Simulation summary

When CsCl (Pm-3m) is measured, the band gap is 8.1 eV. At the r2SCAN+rVV10 level, alpha-caesium chloride shows a computed direct band gap of 5.81 eV.

At the r²SCAN level, VMn$_2$Fe (F$\bar{4}$3m) shows a Re(ε) at 633 nm of 5.6 and a dielectric loss factor ε″ at 633 nm wavelength of 20.